Computed values

formula, space group, experiment, method, remark, result
amorphous Fe60Ta5B29C6 (at.%), -, -, r2SCAN, a learned potential made the glass, volumetric mass density 7.856 g/cc; energy of formation from the elements -0.002 eV/atom
triclinic WCuNO6, "P-1, #2", -, r²SCAN+rVV10, -, ρ_calc 5.63 g/cc; energy above the lowest-energy combination of other phases 44 meV/atom; E_coh per atom 5.09 eV/atom
AuSbAs, P213, -, r2SCAN, -, ρ_calc 9.53 g/cc; energy above the lowest-energy combination of other phases 28 meV/atom; E_coh per atom 2.95 eV/atom; D(EF) 0.48 per eV per atom
orthorhombic MnBa2Te3, "Pnma, #62", -, r²SCAN+rVV10, -, ρ_calc 5.43 g/cc; energy above the lowest-energy combination of other phases -19 meV/atom; E_coh per atom 4.19 eV/atom
monoclinic Al23KO34, "Cm, #8", -, HSE06, -, ρ_calc 3.24 g/cc; energy above the lowest-energy combination of other phases 56 meV/atom
tetragonal CrGe2, "I4/mmm, #139", -, r2SCAN, -, ρ_calc 7.11 g/cc; energy above the lowest-energy combination of other phases 212 meV/atom; E_coh per atom 3.54 eV/atom; D(EF) 0.47 per eV per atom
monoclinic VRu2O6, "P21/c, #14", -, r²SCAN+U, -, ρ_calc 6.29 g/cc; energy above the lowest-energy combination of other phases 3 meV/atom; D(EF) 0.24 per eV per atom
monoclinic VNb2O7, "C2/c, #15", -, r²SCAN+U+rVV10, -, ρ_calc 5.19 g/cc; energy above the lowest-energy combination of other phases 36 meV/atom
hexagonal Nb3Bi2O6, "P-62m, #189", -, r2SCAN, -, ρ_calc 8.23 g/cc; energy above the lowest-energy combination of other phases 288 meV/atom; E_coh per atom 5.72 eV/atom; D(EF) 0.30 per eV per atom
orthorhombic Cu4Y3Si4, "Immm, #71", -, r²SCAN+rVV10, -, ρ_calc 5.76 g/cc; energy above the lowest-energy combination of other phases 10 meV/atom; E_coh per atom 5.13 eV/atom; D(EF) 0.20 per eV per atom
Ca4HfAs4, P212121, -, r2SCAN, -, ρ_calc 4.59 g/cc; energy above the lowest-energy combination of other phases 39 meV/atom; E_coh per atom 4.24 eV/atom
"amorphous Al2O3–HfO2–La2O3 (34.6 mol% Al2O3, 52.9 mol% HfO2, 12.5 mol% La2O3)", -, -, r²SCAN+rVV10, a learned potential made the glass, density d 6.20 g/cc
cubic K3SbS4 (potassium tetrathioantimonate), "I-43m, #217", -, r²SCAN+rVV10, elastically unstable, ρ_calc 2.72 g/cc
rutile titania, -, "density = 4260 kg/m³ (rutile, 298 K), cohesive energy = 6.5805 eV per atom (rutile, 0 K)", r2SCAN, -, ρ_calc 4.25 g/cc; energy above the lowest-energy combination of other phases 14 meV/atom; E_coh per atom 6.77 eV/atom
ZnO (zinc(II) oxide), -, "density = 5.606 g/cm³ (zincite), cohesive energy = 174 kcal/mol (four-coordinate structure)", r2SCAN, -, ρ_calc 5.72 g/cc; energy above the lowest-energy combination of other phases -971 meV/atom; E_coh per atom 3.79 eV/atom
monoclinic Al2GaSb3, "Cc, #9", -, r²SCAN+rVV10, -, ρ_calc 4.68 g/cc; energy above the lowest-energy combination of other phases 3 meV/atom; E_coh per atom 3.38 eV/atom
orthorhombic YbS2, "Fddd, #70", -, r²SCAN+D4, -, ρ_calc 6.31 g/cc; energy above the lowest-energy combination of other phases 87 meV/atom; D(EF) 1.27 per eV per atom
tetragonal SnNi4Ca2Sb3, "P-4m2, #115", -, r2SCAN, -, ρ_calc 6.78 g/cc
amorphous Zn31In24Sn23Ga22 oxide, -, -, r²SCAN+rVV10, a learned potential made the glass, volumetric mass density 6.184 g/cc; Young's modulus 113 GPa; average coordination number of the cations 5.07; avg. bond length 2.038 Å; energy of formation from the elements -1.78 eV/atom
Al2Ga2S5Se, C2, -, HSE06, -, ρ_calc 3.959 g/cc; mean nearest-neighbour (NN) spacing 2.389 Å; lattice parameter a 10.70 Å; b lattice parameter 6.117 Å; unit cell dimension c 6.670 Å; lattice parameter β (conventional cell) 123.7 deg
Cu3BS4, P-43m, -, r2SCAN, -, ρ_calc 4.37 g/cc; energy above the lowest-energy combination of other phases 6 meV/atom; E_coh per atom 4.11 eV/atom; D(EF) 0.51 per eV per atom
rhombohedral NbZrN3, "R3c, #161", -, r2SCAN, -, ρ_calc 6.14 g/cc; energy above the lowest-energy combination of other phases 44 meV/atom; E_coh per atom 6.67 eV/atom
trigonal ZnBe2Li3As3, "P3m1, #156", -, r2SCAN, -, ρ_calc 3.96 g/cc; energy above the lowest-energy combination of other phases 57 meV/atom; E_coh per atom 3.03 eV/atom
tetragonal Sn2AuRhLa, "P4/nmm, #129", -, r2SCAN, -, ρ_calc 9.75 g/cc
orthorhombic GaCo2F7, "C2221, #20", -, r²SCAN+U, -, ρ_calc 4.67 g/cc; energy above the lowest-energy combination of other phases 32 meV/atom
orthorhombic HfSc2O4, "Cmmm, #65", -, r2SCAN, -, ρ_calc 6.353 g/cc; mean nearest-neighbour (NN) spacing 2.149 Å; lattice parameter a 6.261 Å; b lattice parameter 8.791 Å; unit cell dimension c 3.157 Å; mean distance between the O site and its first-shell neighbors 2.186 Å
BiMn2O2(PO4), Pnma, -, r²SCAN+U, -, ρ_calc 5.61 g/cc; energy above the lowest-energy combination of other phases -13 meV/atom
Os2VGa, Fm-3m, -, r2SCAN, -, ρ_calc 15.29 g/cc; energy above the lowest-energy combination of other phases -31 meV/atom; E_coh per atom 6.25 eV/atom; D(EF) 0.17 per eV per atom
triclinic C6H12Cl2HgN4S3, "P-1, #2", -, HSE06+D3, -, ρ_calc 2.460 g/cc; mean nearest-neighbour (NN) spacing 1.309 Å; lattice parameter a 7.708 Å; b lattice parameter 8.826 Å; unit cell dimension c 11.12 Å; mean distance between the S site and its first-shell neighbors 1.665 Å
monoclinic In4Se3S2, "C2/m, #12", -, r²SCAN+rVV10, -, ρ_calc 5.02 g/cc; energy above the lowest-energy combination of other phases 87 meV/atom; E_coh per atom 3.38 eV/atom
hexagonal HgO (mercury oxide), "P63mc, #186", "HgO (montroydite, Pnma): density = 11.21 g/cm³ (298 K, X-ray density)", r2SCAN, -, ρ_calc 10.21 g/cc; lattice parameter a 3.799 Å; avg. NN distance at the Hg site (4 neighbors) 2.276 Å
amorphous In61Zn39 oxide, -, -, r²SCAN+rVV10, a learned potential made the glass, density d 6.49 g/cc